Calculated properties

Calculations on the Mg<sub>4</sub>Nb<sub>2</sub>O<sub>9</sub>(0001)/GeSb<sub>2</sub>Te<sub>4</sub>(0001) interface with r2SCAN+rVV10 with HSE06 band edges yield a VBM of Mg<sub>4</sub>Nb<sub>2</sub>O<sub>9</sub> relative to GeSb<sub>2</sub>Te<sub>4</sub> of -0.91 eV.
Calculations on BaSrLaBiO<sub>6</sub> [P222] with r2SCAN yield an electric field gradient (EFG) V<sub>zz</sub> at lanthanum nuclei of 0.99 ×10²¹ V/m², a η<sub>Q</sub>(La) of 0.59, a La quadrupolar coupling magnitude of 4.93 MHz, a highest La NQR frequency of 1.02 MHz, an electric field gradient (EFG) V<sub>zz</sub> at bismuth nuclei of 1.02 ×10²¹ V/m² and a η<sub>Q</sub>(Bi) of 0.60.
Calculations on NaMnMoO<sub>4</sub>F [C2/c] with r2SCAN+U yield a ΔE<sub>f</sub> of -2.28 eV/atom.
With r2SCAN+rVV10, we obtain for Ca<sub>3</sub>AsP [P2<sub>1</sub>/c] (remark: without LO-TO splitting) a highest Γ-point phonon frequency of 301 1/cm.
With HSE06, we obtain for yttrium at the tantalum position (Y<sub>Ta</sub>) in Ba<sub>3</sub>SrTa<sub>2</sub>O<sub>9</sub> [P-3m1] (1 in 4) a calculated largest eigenvalue gap in the neighborhood of the Fermi level of 2.486 eV, a calculated HOMO-LUMO gap of 1.742 eV, a total magnetization of the cell of 2 Bohr magnetons and a maximum site-projected spin moment of 0.657 Bohr magnetons.
Calculations on the Pd 3d core level of Pd(NO3)2 [P21/c] (reference: palladium, in space group 225) with r2SCAN yield an initial-state BE shift of -0.09 eV.
Calculations on Tl<sub>3</sub>Sm<sub>3</sub>HfS<sub>8</sub> [R-3m] with r2SCAN+rVV10 yield a valence-band separation E<sub>v1</sub> − E<sub>v2</sub> of 0.56 eV.
Calculations on VCl<sub>3</sub> [P-1] with r2SCAN+U+rVV10 yield a hull distance of 0.0 meV per atom and a mass density of 2.83 g/cc. Experiment gives VCl3 (R-3) a density of 2.82 g/cm³ (293 K, pyknometry).